Simulation summary

compound, space group, method, remark, result, measured
Y3TbNa4Te8, No. 166, r²SCAN+rVV10, 4f levels left out, energy above hull (E_hull) 0.0 meV atom⁻¹; density 5.13 g/cm^3; formation energy E_f calculated with spin–orbit coupling (SOC) -1.564 eV/atom, -
PdNaK2F6, No. 139, r2SCAN, -, energy above hull (E_hull) 0.0 meV atom⁻¹; atomization energy per atom 3.69 eV/atom; density 3.58 g/cm^3, "density 3.56 g/cm³ (tetragonal, calculated from X-ray cell)"
K3NaNp2O9, P-3m1, r2SCAN, -, energy above hull (E_hull) 66 meV atom⁻¹; atomization energy per atom 5.00 eV/atom; density 5.41 g/cm^3; formation energy E_f calculated with spin–orbit coupling (SOC) -2.521 eV/atom, -
Rb2PoBr2Cl4, No. 87, r²SCAN+rVV10, -, energy above hull (E_hull) 0.0 meV atom⁻¹; atomization energy per atom 2.88 eV/atom; density 3.95 g/cm^3; formation energy E_f calculated with spin–orbit coupling (SOC) -1.454 eV/atom, -
BaSb2S4, No. 14, r²SCAN+rVV10, -, energy above hull (E_hull) 0.0 meV atom⁻¹; atomization energy per atom 3.89 eV/atom; density 4.55 g/cm^3; formation energy E_f calculated with spin–orbit coupling (SOC) -1.009 eV/atom, -
CeSrNa2Cl8, No. 10, r²SCAN+rVV10, -, energy above hull (E_hull) 61 meV atom⁻¹; atomization energy per atom 3.93 eV/atom; density 2.69 g/cm^3, -
MgMoO4·H2O, No. 2, r2SCAN, -, energy above hull (E_hull) 0.0 meV atom⁻¹; atomization energy per atom 4.93 eV/atom; density 3.17 g/cm^3, -
SnCuTl2Br5, No. 36, r²SCAN+rVV10, -, energy above hull (E_hull) 29 meV atom⁻¹; atomization energy per atom 2.97 eV/atom; density 6.08 g/cm^3; formation energy E_f calculated with spin–orbit coupling (SOC) -0.733 eV/atom, -